Within HSE06+SOC, holes in AsPO5 (space group P212121) (remark: The holes are so heavy that they may hop rather than move in bands, which the calculation assumes) is found to have a Seebeck coefficient at 900 K (doping 1e+18 per cm³) of 826 μV/K, a Seebeck coefficient at 900 K (doping 1e+19 per cm³) of 628 μV/K, a Seebeck coefficient at 900 K (doping 1e+20 per cm³) of 429 μV/K and a Seebeck coefficient at 900 K (doping 1e+21 per cm³) of 228 μV/K.
BeCdGe2As4 (space group I-4, no. 82) was studied in r²SCAN+SOC (remark: The undoped crystal's own electrons and holes change the coefficient by 10 μV/K or more up to 10¹⁸ per cm³ at 600 K and up to 10¹⁹ at 900 K, and the second set's often at heavier doping and lower temperature too. Those values hang on the gap, and on giving electrons and holes the same relaxation time. r2SCAN usually makes a gap too narrow. HSE06 gives these bands a gap of 0.91 eV), where its undoped carriers of each sign (300 K) equals 1.3e+14 per cm³, its undoped carriers of each sign (600 K) equals 1e+17 per cm³ and its undoped carriers of each sign (900 K) equals 1.4e+18 per cm³.
La3Mg2Ag (space group Cmmm, no. 65) was studied in r²SCAN, where its absorption of a small sphere in water (400 to 700 nm) equals 23 μm²/μm³ and its absorption of a small sphere in water (700 to 1350 nm) equals 5.2 μm²/μm³.
ordered Cd0.5Hg0.5SnSe (space group Pccm, no. 49) (superlattice period 1 + 1) was studied in r²SCAN-L (remark: doubtful: it includes the strain energy of another functional's geometry), where its formation energy equals -0.24 eV per atom.
Na2AsTe2 (space group P212121, no. 19) was studied in r²SCAN+rVV10, where its energy above hull equals 0.0 meV/atom, its cohesive energy equals 2.75 eV/atom, its density equals 4.26 g/cm³ and its formation energy with spin-orbit coupling equals -0.677 eV/atom.
Within r²SCAN+SOC, p-type transport in ordered Mg0.5Hg0.5Te (space group Pmn21, no. 31) (remark: The undoped crystal's own electrons and holes change the coefficient by 10 μV/K or more up to 10¹⁸ per cm³ at 900 K, and the second set's often at heavier doping and lower temperature too. Those values hang on the gap, and on giving electrons and holes the same relaxation time. r2SCAN usually makes a gap too narrow. HSE06 gives these bands a gap of 1.14 eV) is found to have a highest power factor over relaxation time (300 K) of 7.4 ×10¹⁰ W/(m K² s), a highest power factor over relaxation time (600 K) of 17 ×10¹⁰ W/(m K² s) and a highest power factor over relaxation time (900 K) of 27 ×10¹⁰ W/(m K² s).
Within HSE, CsNpF8 (space group P4/nmm, no. 129) is found to have a calculated band gap of 3.44 eV.
C13H14N4O3S (space group P-1, no. 2) was studied in r²SCAN+rVV10 shifted to the HSE06 gap, where its refractive index at 589 nm (at 18° from a) equals 1.54, its refractive index at 589 nm (at 36° from b) equals 1.90 and its refractive index at 589 nm (at 15° from c) equals 1.94.
Within optB88-vdW, Ca3Cd2Se4Te (space group Cm, no. 8) is found to have an electron effective mass of 0.45 electron masses.
α-cesium lead triiodide (space group Pm-3m, no. 221) was studied in r²SCAN+rVV10, where its mean Bader basin volume (Cs) equals 47.7 Å³, its mean Bader basin volume (Pb) equals 25.2 Å³ and its mean Bader basin volume (I) equals 56.4 Å³.
Tl2ThPuSe4 (space group P2/m, no. 10) was studied in HSE, where its calculated band gap equals 0.33 eV.
Sr3Sb (space group Pnma, no. 62) was studied in r²SCAN+rVV10, where its magnetisation equals 0.068 T and its spin polarisation at Fermi level equals 98 %.